DFT results

crystal & space group & theory & remark & result \\
\hline
monoclinic SbPS$_{4}$ & #11 & r2SCAN+rVV10 & - & volumetric mass density 3.12 g/cm^3 \\
LaBi2 & Cmce & PBEsol & - & volumetric mass density 9.694 g/cm^3; average nearest-neighbor distance 3.193 angstrom; cell length a 6.552 angstrom; b-axis lattice constant 6.451 angstrom; c lattice constant 18.05 angstrom; shortest interatomic distance involving Bi 3.086 angstrom \\
amorphous GeO$_{2}$/SiO$_{2}$-doped TiO$_{2}$ (10 mol% GeO$_{2}$ and 5 mol% SiO$_{2}$) & - & r2SCAN+rVV10 & a learned potential made the glass & gravimetric density 3.779 g/cm^3; Young's modulus 99.800 GPa; average coordination number of the cations 5.322; mean bond length 1.906 angstrom; formation energy -3.105 eV atom⁻¹ \\
monoclinic SrCe$_{5}$Ni$_{3}$ & #11 & r2SCAN & - & volumetric mass density 7.23 g/cm^3; formation energy ΔE$_{cp}$ relative to the most competing phases 75 meV/atom; cohesive energy (E$_{coh}$) 4.14 eV atom⁻¹; total density of states (TDOS) at E$_{F}$ 0.34 per eV per atom \\
orthorhombic In$_{3}$BP$_{4}$ & #44 & r2SCAN & - & volumetric mass density 4.340 g/cm^3; average nearest-neighbor distance 2.297 angstrom; cell length a 3.825 angstrom; b-axis lattice constant 11.95 angstrom; c lattice constant 8.020 angstrom; d$_{avg}$ (P site to first-shell neighbours) 2.415 angstrom \\
monoclinic FeSc$_{4}$SbO$_{10}$ & #6 & r2SCAN+U & - & volumetric mass density 4.70 g/cm^3; formation energy ΔE$_{cp}$ relative to the most competing phases 78 meV/atom \\
a-Se$_{69}$Sb$_{19}$Ge$_{12}$ & - & r2SCAN+rVV10 & a learned potential made the glass & gravimetric density 4.734 g/cm^3; Young's modulus 18.413 GPa; mean coordination number (MCN) 2.490; mean bond length 2.503 angstrom; formation energy -0.150 eV atom⁻¹ \\
a-SiO$_{2}$-GeO$_{2}$-Al$_{2}$O$_{3}$ (molar ratio 51.7:36:12.4) & - & r2SCAN+rVV10 & a learned potential made the glass & gravimetric density 2.790 g/cm^3; Young's modulus 62.240 GPa; average coordination number of the cations 4.062; mean bond length 1.693 angstrom; formation energy -2.567 eV atom⁻¹ \\